Calculated properties

1. amorphous Mo–B alloy (70 at.% Mo and 30 at.% B): r2SCAN (remark: a learned potential made the glass) vibrational entropy at 300 K 2.98 k_B per atom, zero-point energy (ZPE) 52.7 meV atom⁻¹
2. a-SiCaOxNy (Si:Ca = 57:43, O:N = 69:31): r2SCAN+rVV10 (remark: a learned potential made the glass) vibrational entropy at 300 K 1.91 k_B per atom, zero-point energy (ZPE) 89.0 meV atom⁻¹
3. a-Si0.71Li0.29O1.565: r2SCAN+rVV10 (remark: a learned potential made the glass) vibrational entropy at 300 K 1.74 k_B per atom, zero-point energy (ZPE) 98.7 meV atom⁻¹
4. a-Ge0.08Sb0.08Te0.84: r2SCAN+rVV10 (remark: a learned potential made the glass) vibrational entropy at 300 K 6.12 k_B per atom, zero-point energy (ZPE) 17.0 meV atom⁻¹
5. amorphous Sb49Te32S19: r2SCAN+rVV10 (remark: a learned potential made the glass) vibrational entropy at 300 K 5.56 k_B per atom, zero-point energy (ZPE) 21.4 meV atom⁻¹
6. a-AlScOxNy (Al:Sc = 90:10, O:N = 73:27): r2SCAN+rVV10 (remark: a learned potential made the glass) vibrational entropy at 300 K 1.56 k_B per atom, zero-point energy (ZPE) 90.2 meV atom⁻¹
7. a-Al0.8Sc0.12La0.08O1.5: r2SCAN+rVV10 (remark: a learned potential made the glass) vibrational entropy at 300 K 1.78 k_B per atom, zero-point energy (ZPE) 85.5 meV atom⁻¹
8. a-Si0.88B0.12O1.94: r2SCAN+rVV10 (remark: a learned potential made the glass; the cells have voids) vibrational entropy at 300 K 1.66 k_B per atom, zero-point energy (ZPE) 108 meV atom⁻¹
9. a-Ti0.63Ta0.24La0.13O2.055: r2SCAN+rVV10 (remark: a learned potential made the glass) vibrational entropy at 300 K 2.26 k_B per atom, zero-point energy (ZPE) 71.9 meV atom⁻¹
10. a-LaHfOxNy (La:Hf = 54:46, O:N = 85:15): r2SCAN+rVV10 (remark: a learned potential made the glass) vibrational entropy at 300 K 2.89 k_B per atom, zero-point energy (ZPE) 57.0 meV atom⁻¹
11. a-Sb0.54Se0.46: r2SCAN+rVV10 (remark: a learned potential made the glass) vibrational entropy at 300 K 5.53 k_B per atom, zero-point energy (ZPE) 20.4 meV atom⁻¹
12. a-Si0.08Te0.52S0.4: r2SCAN+rVV10 (remark: a learned potential made the glass) vibrational entropy at 300 K 4.93 k_B per atom, zero-point energy (ZPE) 31.1 meV atom⁻¹